With PBE, we obtain for In₂GaB₂Sb₅ [Imm2] a cell volume (Z = 2) of 538.7 Å³.